DFT results

Compound & Space group & System & Method & Remark & Result \\
\hline
Al$_{3}$Na$_{4}$O$_{12}$Si$_{3}$ & P-43n, no. 218 & for T = 600 K & r²SCAN & - & median free path (heat carriers) 30 nm; median speed (heat carriers) 3.2 km/s; median lifetime (heat carriers) 6.5 ps \\
RuV$_{5}$ & Cmmm, no. 65 & - & HISS & - & density of states within about 0.4 eV of the Fermi level 0.601 states/eV per atom \\
LaO$_{3}$ & Cmcm, no. 63 & - & r²SCAN & - & net magnetic moment 0.0 μB/atom \\
C$_{22}$H$_{14}$Br$_{2}$F$_{4}$N$_{6}$O$_{2}$Zn & C2, no. 5 & - & r2SCAN + spin-orbit coupling & - & valence spin splitting 6 meV; conduction spin splitting 0.00 meV \\
Ga2SSe2 & Cc & - & optB88-vdW & - & hole mass (harmonic mean over directions) 0.515 m_e \\
Al$_{2}$Te$_{5}$ & Cmc2$_{1}$, no. 36 & - & HSE & - & computed least direct gap 1.73 eV; computed band gap with spin-orbit coupling 1.35 eV; computed least direct gap with spin-orbit coupling 1.46 eV \\
CuInF6 & R-3 & at 300 K & r²SCAN & - & median free path (heat carriers) 36 nm; median speed (heat carriers) 3.2 km/s; median lifetime (heat carriers) 12 ps \\
Zn$_{0.61}$Ga$_{0.26}$W$_{0.13}$O$_{1.39}$ glass & - & - & r2SCAN+rVV10 & a learned potential made the glass; this method failed its lab check; its conductivities tend to be low & Allen-Feldman thermal conductivity (600 K) 0.774 W/(m K) \\
AgCuGa$_{2}$O$_{4}$ & P-6m2, no. 187 & O-site vacancy, Wyckoff position 2g (0, 0, 0.18) & DD-RSH-CAM & further charges may be stable & transition level above valence band (+2/+1) 0.41 eV; transition level below conduction band (+2/+1) 1.87 eV; transition level above valence band (+1/0) 0.98 eV; transition level below conduction band (+1/0) 1.30 eV \\
α-O$_{6}$P$_{2}$Zn & C2/c, no. 15 & electrons in the conduction band & HSE06 + spin-orbit coupling & - & Seebeck coefficient at 900 K (doping 1e+18 per cm³) -539 μV/K; Seebeck coefficient at 900 K (doping 1e+19 per cm³) -342 μV/K; Seebeck coefficient at 900 K (doping 1e+20 per cm³) -160 μV/K \\
Ag$_{2}$BiGaO$_{12}$Te$_{2}$Zn$_{2}$ & I4$_{1}$/acd, no. 142 & - & r²SCAN & - & net magnetic moment 0.0 μB/atom \\
Mn5Fe & Cmmm & - & r²SCAN & doubtful & formation energy 0.1 eV/atom \\
NaAgF2 & P21/m & - & GGA-PBEsol & - & lattice constant a 4.631 Å; lattice constant b 3.269 Å; lattice constant c 7.056 Å; density 5.278 g/cm³; mean distance to the nearest neighbour 2.291 Å; β of the conventional cell 95.89 ° \\
Fe$_{4}$Ni$_{3}$Pd$_{2}$Pt & P4mm, no. 99 & - & r²SCAN & - & volume 13 Å³/atom \\
La$_{3}$OY & Pm-3m, no. 221 & - & r2SCAN+rVV10 & - & unscreened plasma energy of free electrons 4.09 eV; lowest plasmon 6.75 eV; plasmonic quality −ε1/ε2 at 633 nm 0.81; sunlight absorbed by an opaque piece 31 %; daylight through a 10 nm film 27 %; mean interband ε2 from 800 to 2500 nm 40 \\
CuHfS$_{4}$Sc & Imma, no. 74 & Al incorporated on the Hf sublattice, at the defect's most favorable μ limit & r2SCAN with HSE06 band edges & - & formation energy with Fermi level in mid gap 0.62 eV \\
LaPPd & P6$_{3}$/mmc, no. 194 & - & r²SCAN & - & phonon-limited resistivity at 300 K 65 μΩ cm \\
Cr$_{2}$O$_{8}$Pt & C2/m, no. 12 & p-type transport & HSE06 + spin-orbit coupling & - & Seebeck coefficient at 300 K (doping 1e+18 per cm³) 700 μV/K; Seebeck coefficient at 300 K (doping 1e+19 per cm³) 501 μV/K; Seebeck coefficient at 300 K (doping 1e+20 per cm³) 303 μV/K; Seebeck coefficient at 300 K (doping 1e+21 per cm³) 113 μV/K \\
Se$_{2}$SiY$_{4}$ & Cmcm, no. 63 & - & r2SCAN+rVV10 & - & states at the Fermi level per eV per atom of its element (Y 4d) 0.74; states at the Fermi level per eV per atom of its element (Si 3p) 0.081; states at the Fermi level per eV per atom of its element (Se 4p) 0.060 \\
orthorhombic perovskite InLaO$_{3}$ & - & - & SCAN & - & density 7.17 g/cm³ \\
Ni$_{2}$RhSb & I-4m2, no. 119 & - & r²SCAN & - & width of hyperbolic range 0.00 eV; mean interband ε2 from 800 to 2500 nm 36 \\
CuMnScSe$_{3}$ & P2$_{1}$/m, no. 11 & - & r²SCAN & elastically unstable & elastic constant (C11) 102 GPa; elastic constant (C12) 33.5 GPa; elastic constant (C13) 38.7 GPa; elastic constant (C22) 143 GPa; elastic constant (C23) 36.0 GPa; elastic constant (C33) 111 GPa \\
gamma-AlTi & - & +2.25% strain along [110], no Poisson relaxation & GGA-PBEsol & without LO-TO splitting & highest zone-center phonon frequency 302 cm-1 \\
OSnSrTe & Pbcm, no. 57 & 119Sn Mössbauer spectrum & r2SCAN+rVV10 & - & isomer shift against CaSnO3 or SnO2 (Sn) 2.54 mm/s; quadrupole splitting (Sn) 1.84 mm/s; field gradient Vzz (Sn) -22.2 ×10²¹ V/m²; field gradient's asymmetry (Sn) 0.04 \\
AgBr$_{3}$Cd & R-3, no. 148 & - & r2SCAN+U, scaled to measurement & - & energy of Mn²⁺'s emission from r2SCAN+U 1.95 eV \\
Au$_{2}$Ba & P6/mmm, no. 191 & - & PBEsol + spin-orbit coupling & - & electron phonon coupling lambda 0.30; three lowest branches share of lambda 60 %; superconducting temperature 0.00 K; superconducting temperature anisotropic 0.00 K; Sommerfeld coefficient with phonon enhancement 3.1 mJ/(K² mol of formula units); states of both spins at Fermi level 0.34 per eV per atom \\
As$_{2}$CaMg$_{2}$ & P-3m1, no. 164 & - & r²SCAN & - & strongest Raman line 170 cm-1; strongest Raman line percent of area 46; strongest Raman line efficiency 630 ×10⁻⁹ per cm per sr; total Raman efficiency 1400 ×10⁻⁹ per cm per sr; mean electronic permittivity 7.67 \\
CrFe$_{2}$Zn & Cmm2, no. 35 & - & r²SCAN & - & absorption of a small sphere in water (400 to 700 nm) 12 μm²/μm³; absorption of a small sphere in water (700 to 1350 nm) 4.0 μm²/μm³ \\
bcc Cr(100) grown on chalcopyrite AgInTe$_{2}$(001) & - & - & r2SCAN+rVV10 & - & shortest distance across 2.67 Å; interface dipole -1.57 eV \\
Ca4MgZn & F-43m & - & r²SCAN & - & formation energy -0.1 eV/atom \\
C$_{3}$V$_{4}$ & C2/m, no. 12 & - & r²SCAN & - & phonon-limited resistivity at 300 K 25 μΩ cm \\
Ca$_{2}$Ni$_{3}$RhSb$_{4}$ & P-4m2, no. 115 & - & r²SCAN & - & colour CIELAB (L*) 72; colour CIELAB (a*) 6; colour CIELAB (b*) 6; colour CIELAB (C*) 8 \\